According to r2SCAN+SOC, valence-band holes in PdCoP (P4/nmm) (remark: The undoped crystal's own electrons and holes change the coefficient by 10 μV/K or more up to 10²¹ per cm³ at 300 K, up to 10²¹ at 600 K and up to 10²¹ at 900 K, and the second set's often at heavier doping and lower temperature too. Those values, of which some even have their sign reversed, hang on the overlap, and on giving electrons and holes the same relaxation time. r2SCAN can close a real gap. HSE06 gives these bands no gap) has a thermoelectric power at 900 K and a carrier density of 1e+18 cm⁻³ of -32 μV/K, a thermoelectric power at 900 K and a carrier density of 1e+19 cm⁻³ of -32 μV/K, a thermoelectric power at 900 K and a carrier density of 1e+20 cm⁻³ of -30 μV/K and a thermoelectric power at 900 K and a carrier density of 1e+21 cm⁻³ of -6 μV/K.
At the r²SCAN level, TaCuAg2S4 (Pmn2_1) shows a max. phonon frequency of 431 cm^-1, a highest zone-center longitudinal optical phonon frequency of 431 cm^-1, an average phonon frequency of 178 cm^-1, a θD (from mean phonon frequency) of 342 K, a largest gap in the vibrational density of states (VDOS) of 109 cm^-1 and a phonon zero-point energy EZP of 33.1 meV atom⁻¹.